Computed values

Q: What does vdW-DF3-opt2 give for Au2AgZn in P4/mmm?
A: The volume of the unit cell (Z = 1) is 65.89 Å³ and the volume per atom is 16.47 Å³.

Task: estimate the optB88-vdW result for Li$_3$PSSe$_3$ in Cm.
Answer: conventional cell volume 360.0 Å³ and number of formula units Z 2

Task: estimate the DFT (r2SCAN) result for B2 CoFe in Pm$\bar{3}$m.
Answer: unit cell volume (2 atoms) 22.86 Å³

Task: estimate the r2SCAN+U result for Fe$_4$Li$_5$Na$_3$O$_{12}$ in C2.
Answer: cell volume 451.2 Å³ and number of formula units Z 2

Task: estimate the DFT (PBEsol) result for OSn$_6$ in P$\bar{3}$1c.
Answer: cell volume V 324.0 Å³ and number of atoms in the cell 14

Task: estimate the DFT (LDA) result for double perovskite Ba$_2$O$_6$WZn.
Answer: cell volume 512.3 Å³ and number of atoms in the cell 40

Q: What does DFT (PBEsol) give for BiCo$_3$CuIn in P3m1?
A: The unit cell volume is 83.84 Å³ and the number of formula units Z is 1.

Q: What does hybrid DFT (HSE06) give for MoNb in Imma?
A: The volume of the conventional unit cell is 132.0 Å³, the number of atoms in the cell is 8 and the volume per atom is 16.51 Å³.

Task: estimate the DFT (r2SCAN) result for AcAlLi$_2$STe$_3$ in Cm.
Answer: unit cell volume 449.3 Å³ and number of atoms in the cell 16

Task: estimate the DFT (r2SCAN) result for AgAlZr$_2$ in I4/mmm.
Answer: conventional cell volume (8 atoms) 156.6 Å³ and volume per atom 19.58 Å³

Task: estimate the DFT (PBE) result for LaAl2Ge2 in P-3m1.
Answer: unit cell volume (5 atoms) 115.2 Å³

Q: What does hybrid DFT (HSE06) give for Cl$_6$NaRb$_2$Tl in R$\bar{3}$?
A: The conventional cell volume (hexagonal axes) is 898.8 Å³, the number of formula units Z is 3 and the volume per atom is 29.96 Å³.

Q: What does DFT (r2SCAN) give for S$_3$Y$_2$ in Pnma?
A: The conventional cell volume (Z = 4) is 433.0 Å³.

Q: What does r2SCAN+SOC give for InNTi$_2$ in R$\bar{3}$m?
A: The unit cell volume (hexagonal axes) is 172.1 Å³, the number of formula units Z is 3 and the volume per atom is 14.34 Å³.

Task: estimate the CHGNet 0.3.0 (machine-learned potential) result for TaTi in Cmmm.
Answer: conventional cell volume 70.55 Å³ and number of formula units Z 2

Q: What does DFT (PBEsol) give for Co$_3$Ge$_2$ in Pnma?
A: The volume of the conventional unit cell (20 atoms) is 240.6 Å³.